| Compound | Theory | one-shot GW bandgap before subtracting the exciton binding energy [eV] |
|---|---|---|
| cubic ZrOS | G0W0 from r²SCAN, before the exciton | 3.80 |